DFT results

[HSEsol] Ba2ZrSnO6 in P4/mmm: volume of the unit cell = 140.2 Å³, number of atoms in the cell = 10
[SevenNet-0 (machine-learned potential)] MoNbRu₄Co₂ in No. 25: volume of the unit cell (Z = 1) = 111.0 Å³
[r2SCAN+rVV10] TiMoC₂ in No. 166: volume of the unit cell (hexagonal axes) = 121.4 Å³, number of formula units Z = 3
[r2SCAN] Sc₂ZrSi₂ in No. 127: volume of the unit cell = 191.8 Å³, number of formula units Z = 2, volume per atom = 19.18 Å³
[LDA] InGaPAs in Pmm2: volume of the unit cell = 93.68 Å³, number of formula units Z = 1
[PBE] Li10Mn2O7 in P-1: volume of the unit cell = 181.5 Å³, number of atoms in the cell = 19
[r2SCAN] NaCl-type HoBi: volume of the unit cell (Z = 4) = 247.0 Å³
[PBE] HoOs₂Si₂ in No. 139: volume of the unit cell (Z = 2) = 167.5 Å³
[r2SCAN] BaNiGe2 in R-3m: volume of the unit cell (hexagonal axes) = 264.4 Å³, number of formula units Z = 3
[r2SCAN] zircon-type ScVO₄: volume of the unit cell (Z = 4) = 281.0 Å³, volume per atom = 11.71 Å³
[LDA] hexagonal close-packed Sr: volume of the unit cell = 97.48 Å³, number of atoms in the cell = 2
[SevenNet-l3i5 (machine-learned potential)] BaTaS₃ in No. 194: volume of the unit cell = 240.8 Å³, number of formula units Z = 2, volume per atom = 24.08 Å³